formula  space group  case  method  remark  result
melt-quenched amorphous LaAlO3  -  substitutional vanadium on the Al site, avg. over sites  DFT-HSE06  this method missed its lab check; a learned potential made the glass  vertical CTL (0 → +1) vs. VBM 1.48 eV; Ec − E_vert(0→+1) 3.79 eV; vertical CTL (-1 → 0) vs. VBM 2.75 eV; Ec − E_vert(-1→0) 2.51 eV
C8H18N2Te4  C2/m  -1.5% biaxial strain in the (100) plane  revTPSS  -  calculated VBM–CBM gap 0.82 eV
ordered Hf0.2Zr0.8Fe  P4/mmm  -  DFT-r2SCAN  -  ħω_p 3.59 eV; vF,rms 4.35 ×10⁵ m/s; figure of merit ρ0λ 18.0 ×10⁻¹⁶ Ω m²; plasma frequency along the direction where it is lowest 2.85 eV; largest principal value of ωp 3.91 eV; ρ × λ (best axis) 15.2 ×10⁻¹⁶ Ω m²
melt-quenched amorphous Al2SiO5  -  H in an interstitial position, site average at EF = Ev, μ from the H2 molecule  DFT-r2SCAN  the same calculation in HSE06 failed its lab check; a learned potential made the glass  defect formation energy (q = +1) -2.19 eV; defect formation energy (q = 0) 1.93 eV; defect formation energy (q = -1) 3.70 eV
NbFeSe2  P21/c  sheet, N = 2 layers  GAM  -  density of states within about 0.2 eV of the Fermi energy 0.434 states/eV per atom; near-EF spin polarization -15.13 %; highest spin magnetic moment among all atomic sites 2.447 μB
hexagonal mercuric oxide  -  -  HSE06+D3  doubtful: two programs disagree under rVV10  average nearest-neighbor distance 2.031 angstrom; minimum first-shell distance around O 2.031 angstrom; longest O–X distance (X = first-shell neighbor) 2.031 angstrom
AgMnSnTe3  P21/m  -  r²SCAN+rVV10  -  formation energy from the elements -0.24 eV/atom
Li2Mg2P3O9N  P213  substitutional Cl on the O site, Wyckoff site 12b, x = 0.01, y = 0.89, z = 0.21  r²SCAN with HSE06 band edges  -  PL band width W(300 K) for hole capture by the -1 state 0.88 eV
Pd4Ge  P2/m  -  PBEsol+DMFT  -  maximum long-time d-shell magnetic moment in the paramagnetic phase 0.019 μB; max. instantaneous d moment 0.701 μB; m*/m_band 1.040
LiScPtSi  F-43m  -1% biaxial strain in the (001) plane  WC  -  total energy per atom referenced to zero strain 1.626 meV per atom; direction-averaged in-plane stress σip (positive for tension) -1.727 GPa
Hf3Ru2Au  P4/mmm  -  DFT-r2SCAN  -  density of states at the Fermi level with spin-orbit coupling 0.41 per eV per atom
crystalline NbTi on an amorphous hafnium oxide substrate, interfacial oxygen 2 nm⁻²  -  -  r²SCAN with HSE06 band edges  a learned potential made the glass; doubtful  Schottky barrier to the valence band 4.348 eV
ordered YTe0.75Se0.25  R-3m  -  r²SCAN+rVV10  -  density of states at the Fermi energy 0.42 per eV per atom
Sc2Mn3Ir  C2/m  -  DFT-r2SCAN  -  noncollinear stabilization energy relative to the most stable collinear configuration 0.0 meV per magnetic atom; energy gain of noncollinear order at fixed geometry 0.0 meV per magnetic atom; noncoplanar stabilization energy relative to the most stable coplanar or collinear spin configuration 0.0 meV per magnetic atom; energy gain of the lowest magnetic state found (collinear or noncollinear) over the trial's own order 0.0 meV per magnetic atom; net magnetic moment per magnetic atom with unconstrained spin directions 0.78 μB; μ₀M (noncollinearity allowed) 0.28 T
Ti6RhSb2  P-62m  -  DFT-r2SCAN  -  lightness (L*) 77; a* (CIELAB colour) 4; color parameter b* 2; C* value in CIELAB color space 5
YBiO3  Pnma  substitutional Sn on the Bi site  r²SCAN with HSE06 band edges  -  zero-phonon energy for electron capture at a centre of charge 0 2.30 eV; relaxation energy E_rel (electron capture, initial charge 0) 1.01 eV; mean phonon energy Eph for capture of an electron by the 0 charge state 55 meV; classical barrier for electron capture by multiphonon emission at a center of charge 0 0.41 eV; PL peak position for radiative electron capture by the 0 charge state 1.29 eV; 300 K emission peak width (FWHM) for capture of a CBM electron by the 0 charge state 0.63 eV
2H-molybdenum disulfide  P63/mmc  substitutional Ag on the Mo site  DFT-HSE06  -  (−/0) level relative to the valence band maximum 0.59 eV; (−/0) level's depth below the conduction band minimum 0.86 eV; (2−/−) level relative to the valence band maximum 1.21 eV; (2−/−) level's depth below the conduction band minimum 0.24 eV
Cs2PrSmS4  P2/m  -  r²SCAN+rVV10  -  nearest-neighbour bond length d(Sm–S) 2.83 angstrom; nearest-neighbour bond length d(Pr–S) 2.88 angstrom; nearest-neighbour bond length d(Cs–S) 3.47 angstrom
Be2SnSiP4  I-4  -  DFT-r2SCAN  -  high-frequency relative permittivity 9.33; ε_ionic 1.64; n 3.05; Δn 0.046; reflectance R (hν < Eg) 0.257; electronic part of the polarisability (αel) 25.6 Å³ per formula unit
KZnSbSe3  P21/m  -  r²SCAN+rVV10  -  3p orbital population per K atom (occupied states) 6.0; centroid of the occupied K 3p PDOS (E_VBM = 0) -13.63 eV; 3d orbital population per Zn atom (occupied states) 10; centroid of the occupied Zn 3d PDOS (E_VBM = 0) -6.48 eV; 5s orbital population per Sb atom (occupied states) 1.9; centroid of the occupied Sb 5s PDOS (E_VBM = 0) -7.95 eV
C5H5AuClNO  P-1  -  r²SCAN+rVV10 shifted to the HSE06 gap  -  long-wavelength refractive index 1.90; high-frequency relative permittivity 3.62; refractive index at 589 nm 1.99; long-wavelength birefringence 0.363; birefringence Δn at 589 nm 0.440; νd 11
ordered In1.5Ga0.5O3  R-3  substitutional Si on the Ga site, Wyckoff position 3a (0, 0, 0)  r²SCAN with HSE06 band edges  -  (0/+) level relative to the valence band maximum 2.97 eV; (0/+) level's depth below the conduction band minimum 0.02 eV
ordered Sn0.6Ge0.4S2  P-3m1  -  rVV10  -  lowest Γ-point phonon frequency excluding acoustic modes (imaginary reported as negative) 16.54 cm-1
La6Sc2SO  Fm-3m  -  DFT-r2SCAN  -  formation energy from the elements -1.01 eV/atom